{"formula": "MoRu5", "sg": "Cmmm, #65", "case": "+2% biaxial strain parallel to (001)", "xc": "r2SCAN", "maximum distance from Ru to its first-shell neighbors [angstrom]": 2.786, "(001) out-of-plane strain [%]": -2.061}
{"formula": "Ti5Ru6", "sg": "Immm, #71", "xc": "r2SCAN", "maximum distance from Ru to its first-shell neighbors [angstrom]": 3.055}